r2SCAN gives Ag$_{4}$In [I4/m, #87] a volume of the unit cell (10 atoms) of 181.4 Å³.

r2SCAN gives ScGe [P$\bar{6}$2m, #189] a cell volume V of 253.0 Å³, a number of atoms in the cell of 12 and a volume per atom of 21.08 Å³.

r2SCAN gives Zn$_{4}$Al$_{2}$O$_{7}$ [P6$_{3}$/mmc, #194] a conventional cell volume of 276.9 Å³, a number of formula units Z of 2 and a volume per atom of 10.65 Å³.

r2SCAN gives Ga$_{2}$Al$_{4}$N$_{3}$P$_{3}$ [Cm, #8] a unit-cell volume of 361.0 Å³ and a number of formula units Z of 2.